Computed values

Compound; Space group; Method; Elastic tensor component C13 [GPa]; Elastic tensor component C33 [GPa]; Elastic tensor component C44 [GPa]; Poisson's ratio (Voigt–Reuss–Hill average); Polycrystalline longitudinal sound velocity [km/s]; Polycrystalline transverse sound velocity [km/s]
Cs2PdNiH6; P-3m1; r²SCAN; 6.99; 136.9; 4.97; 0.306; 3.102; 1.642
LaBi4AgS8; R3m; PBEsol; 38.12; 56.74; 6.94; 0.406; 3.312; 1.314